{"compound": "Tl2ZrI8", "space_group": "C2/m", "method": "r2SCAN+rVV10", "thallium 6s occupation number per atom": 1.8, "Tl 6s-band center vs. VBM (occupied states) [eV]": -4.50, "thallium 6p occupation number per atom": 1.2, "zirconium 4d occupation number per atom": 2.6, "iodine 5p occupation number per atom": 5.2, "I 5p-band center vs. VBM (occupied states) [eV]": -1.80}